Calculated properties

| formula | space group | case | method | remark | result |
|---|---|---|---|---|---|
| Pm-3m TlCl(110) on Fm-3m NdN(100), fit 2 | - | - | r²SCAN+rVV10 | - | interfacial work of separation 0.757 J/m²; shortest interfacial contact distance 2.92 Å; dipole potential step across the interface 0.919 eV |
| CrCo₂Pd₉ | P4/mmm, #123 | - | DFT (r2SCAN) | - | calculated band gap Eg 0.0 eV |
| Na₆WO₆ | R-3, #148 | - | DFT (r2SCAN) | - | maximum phonon frequency 733 cm-1; centroid of the phonon DOS 312 cm-1; equivalent Debye temperature for the first phonon frequency moment 598 K; largest gap in the phonon spectrum 78 cm-1; zero-point vibrational energy 57.9 meV atom⁻¹; constant-volume specific heat (Cv, 298 K) 0.631 J/(g K) |
| ordered Bi₂Te₁.₅Se₁.₅ | R3m, #160 | - | r²SCAN+rVV10 | - | C11 78.3 GPa; C12 20.9 GPa; C13 18.6 GPa; C33 33.7 GPa; C44 17.6 GPa; C14 9.1 GPa |
| Ba₃Pd₂ | R-3c, #167 | - | DFT (r2SCAN) | - | mean Bader basin volume V_Bader of Ba 37.2 Å³; mean Bader basin volume V_Bader of Pd 44.4 Å³ |
| Mn₈PoO₁₆ | P-1, #2 | - | r²SCAN+U | - | Mn 3d partial density of states at the Fermi level per eV per Mn atom 0.21; Po 6p partial density of states at the Fermi level per eV per Po atom 0.56; O 2p partial density of states at the Fermi level per eV per O atom 0.076 |
| Ce2OCl3 | C2/m | - | r²SCAN+U shifted to the HSE06 gap | - | calculated optical absorption onset relative to Eg 0.13 eV; energy at which direct absorption first reaches 10 per micrometre 1.81 eV; linear absorption coefficient (direct transitions, 589 nm) 26 per μm; ideal solar cell efficiency η (thickness L = 0.5 μm, direct absorption) 22.4 % |
| Ga2SbP | P-4m2 | electrons | HSE06+SOC | - | S at carrier concentration 1e+18 cm⁻³ and T = 900 K -461 μV/K; S at carrier concentration 1e+19 cm⁻³ and T = 900 K -316 μV/K; S at carrier concentration 1e+20 cm⁻³ and T = 900 K -163 μV/K |
| CsSmHgTe₃ | Cmcm, #63 | - | r²SCAN+rVV10 | - | m*_DOS (electrons) 0.31 mₑ; effective density of states at the conduction band edge at 300 K 4.4e+18 cm^-3; energy separation to the next conduction band 0.43 eV; hole effective mass 0.44 mₑ; density of states effective mass of holes 0.66 mₑ; NV (300 K) 1.3e+19 cm^-3 |
| Pd₅Bi | Cmmm, #65 | - | DFT (r2SCAN) | - | shortest Pd–Pd bond length 2.77 Å; shortest Pd–Bi bond length 2.83 Å |
| Fm-3m Pt(111) on P63mc CdSe(11-20), fit 4 | - | - | r²SCAN+rVV10 | this method failed a lab check: work of separation | interfacial work of separation 1.57 J/m² |
| BiBO₃ | P2₁/c, #14 | - | DFT (r2SCAN) | - | effective mass of conduction electrons along a direction inclined 5° to the reciprocal lattice vector a* 0.85 mₑ; effective electron mass in the b direction 1.6 mₑ; electron m* at 5° relative to the c axis 2.1 mₑ |